{"formula": "RbBr2F", "sg": "Cmcm", "xc": "r2SCAN+rVV10", "magnetic moment [μB/formula unit]": 0.00}
{"formula": "EuBiW2O9 (europium bismuth tungsten oxide)", "sg": "Pnma", "xc": "HSEsol", "magnetic moment [μB/formula unit]": 6.00}
{"formula": "Pr2SnSb4 (praseodymium tin antimonide)", "sg": "Immm", "xc": "r²SCAN", "remark": "4f moments left out", "magnetic moment [μB/formula unit]": 0.00}
{"formula": "HfNbN3 (hafnium niobium nitride)", "sg": "Pnma", "xc": "HSE", "magnetic moment [μB/formula unit]": 0.00}
{"formula": "Fe3GaAl2", "sg": "P4/mmm", "xc": "r²SCAN", "remark": "doubtful; other calculations of this phase find no net moment", "magnetic moment [μB/formula unit]": 2.36}
{"formula": "KNi2TiO3(AsO4)", "sg": "R-3", "xc": "r2SCAN+U", "magnetic moment [μB/formula unit]": 0.00}
{"formula": "FeAl3O6 (iron aluminum oxide)", "sg": "R3", "xc": "HSE", "remark": "the magnetic order is undecided", "magnetic moment [μB/formula unit]": 0.00}
{"formula": "CuAgCr2Ti2S8", "sg": "Imm2", "xc": "HSE", "remark": "another spin order may be lower", "magnetic moment [μB/formula unit]": 6.00}
{"formula": "La3Bi2Te (lanthanum bismuth telluride)", "sg": "Immm", "xc": "r²SCAN", "magnetic moment [μB/formula unit]": 0.00}
{"formula": "ScSbO4", "sg": "Pbcn", "xc": "r2SCAN+rVV10", "magnetic moment [μB/formula unit]": 0.00}
{"formula": "La2Re2Si2C", "sg": "C2/m", "xc": "r²SCAN", "magnetic moment [μB/formula unit]": 0.00}
{"formula": "Ce-Pd-In-Sn compound CePd2In6Sn", "sg": "I4/mmm", "xc": "r2SCAN+rVV10", "remark": "the magnetic order is undecided", "magnetic moment [μB/formula unit]": 0.00}